* C15 LaMg₂ (Fd-3m): DFT-PBEsol conventional cell volume 654.5 Å³, number of formula units Z 8, volume per atom 27.27 Å³
* cubic Y₃GaC (Pm-3m): DFT-PBE volume of the unit cell (5 atoms) 114.8 Å³, volume per atom 22.96 Å³
* orthorhombic CsLuNiO₃ (Imm2): DFT (LDA) unit cell volume (Z = 2) 165.9 Å³
* rhombohedral BaMgSeSO₈ (R3): DFT-HSE06 unit cell volume (hexagonal axes) 485.0 Å³, number of atoms in the cell 36
* CoRuPd4Al6 (I4/mmm): DFT (LDA) volume of the unit cell 317.0 Å³, number of formula units Z 2
* orthorhombic BaSr₂S₄ (Immm): DFT-r2SCAN unit cell volume 405.2 Å³, number of atoms in the cell 14, volume per atom 28.94 Å³
* A15 Ta₃Sb: DFT-r2SCAN unit cell volume 146.3 Å³, number of atoms in the cell 8
* tetragonal SnSi₃Ge₄ (P-4m2): GFN1-xTB (tight binding) unit cell volume 193.5 Å³, number of formula units Z 1
* cubic Zn₃BeSe₄ (P-43m): r2SCAN+rVV10 unit cell volume 168.0 Å³, number of formula units Z 1, volume per atom 21.00 Å³
* monoclinic NaAuSrSe₂ (P2/c): MACE-MPA-0 (machine-learned potential) unit cell volume (10 atoms) 281.9 Å³, volume per atom 28.19 Å³
* hexagonal Cs₂Ti(TeO₃)₃ (P6₃/m): DFT-r2SCAN unit cell volume 619.2 Å³, number of formula units Z 2, volume per atom 20.64 Å³
* orthorhombic SrAu₂In₂ (Pnma): r2SCAN+rVV10 cell volume V (Z = 4) 486.8 Å³
* Zr2InSi (P63/mmc): MACE-MPA-0 (machine-learned potential) volume of the conventional unit cell 179.5 Å³, number of atoms in the cell 8
* orthorhombic Rh₂Pt (Fddd): DFT-PBEsol cell volume (Z = 16) 672.5 Å³
* orthorhombic AlBNP (Pmc2₁): LAK cell volume (8 atoms) 93.41 Å³
* tetragonal In₃Al₂P₅ (I-4m2): PET-OMat-S (machine-learned potential) cell volume V 480.4 Å³, number of formula units Z 2
* Co2SbAsS2 (P21): DFT-PBE cell volume 188.0 Å³, number of atoms in the cell 12
* rhombohedral La₆WO₁₂ (R-3): DFT-r2SCAN unit cell volume (hexagonal axes) 913.7 Å³, number of atoms in the cell 57
* rutile titanium dioxide: DFT-PBE unit cell volume 63.90 Å³, number of formula units Z 2, volume per atom 10.65 Å³
* VGaF3 (Pm-3m): DFT-r2SCAN unit cell volume (5 atoms) 69.72 Å³
* tetragonal KNaGa₃ (I4/mmm): PET-MAD-S 1.6 (machine-learned potential) cell volume V 505.6 Å³, number of formula units Z 4
* trigonal Sc₄Sb₂AsP (P-3m1): DFT-HSE06 unit cell volume 179.0 Å³, number of formula units Z 1
* monoclinic CaSb₁₀O₁₀S₆ (C2/c): DFT-r2SCAN unit cell volume (108 atoms) 2225 Å³
* CdZnS2 (P3m1): DFT (LDA) unit cell volume 344.8 Å³, number of atoms in the cell 16
* tetragonal Fe₃Pd₁₂Cu (P4/mmm): DFT-r2SCAN cell volume (Z = 1) 229.3 Å³
* triclinic RuVO₂F₆ (P1): r2SCAN+rVV10 unit cell volume 121.3 Å³, number of atoms in the cell 10, volume per atom 12.13 Å³
* hexagonal ordered Mo₀.₅W₀.₅Rh₃ (P-6m2): DFT-r2SCAN cell volume V (8 atoms) 112.1 Å³
* tetragonal PdPtSi (P4/nmm): MS-B86bl cell volume (6 atoms) 91.51 Å³
* orthorhombic Co₄IrPtCu₄Al₆ (Fmm2): DFT-PBEsol volume of the unit cell (Z = 4) 775.9 Å³
* tetragonal YFe₂Al₉ (I4₁/amd): DFT-r2SCAN unit cell volume 751.7 Å³, number of formula units Z 4
* rhombohedral In₂Al₅P₃As₄ (R3m): PET-OMAD-S (machine-learned potential) unit cell volume (hexagonal axes, 42 atoms) 975.2 Å³, volume per atom 23.22 Å³
* orthorhombic MnCr₆Al₅ (Cmmm): DFT-PBEsol (remark: doubtful) volume of the unit cell 314.7 Å³, number of atoms in the cell 24